DFT results

We ran DFT (r2SCAN) on Ba₈Ge₂In in C2/m, #12 and found that its formation energy relative to the convex hull is 58 meV per atom, its cohesive energy per atom is 2.82 eV per atom, its DOS at E_F is 0.32 per eV per atom, its unenhanced Sommerfeld coefficient γ is 8.4 mJ/(mol K²) and its mass per unit volume is 4.62 g/cc.

We ran DFT (r2SCAN) on AuSn with 4/10 of the Au sublattice occupied by Zn and 4/10 of the Sn sublattice by Al (remark: it fails the test of stability) and found that its excess volume relative to the pure elements is 5.14 %, its energy of formation ΔE_f is -0.1633 eV/atom and its energy above the convex hull of competing phases is 0.0980 eV/atom.

When Mg4Ag3Ga4 in C2/m is calculated with DFT (r2SCAN), the formation energy relative to the convex hull is 36 meV per atom, the cohesive energy per atom is 2.57 eV per atom, the DOS at E_F is 0.29 per eV per atom, the unenhanced Sommerfeld coefficient γ is 7.6 mJ/(mol K²) and the mass per unit volume is 5.83 g/cc.

We ran DFT (r2SCAN) on PbPd₂Y₂ in P4/mbm, #127 and found that its formation energy relative to the convex hull is 0.0 meV per atom, its cohesive energy per atom is 4.75 eV per atom, its DOS at E_F is 0.51 per eV per atom, its unenhanced Sommerfeld coefficient γ is 6.00 mJ/(mol K²), its mass per unit volume is 8.85 g/cc and its DFT+SOC formation energy is -0.892 eV per atom.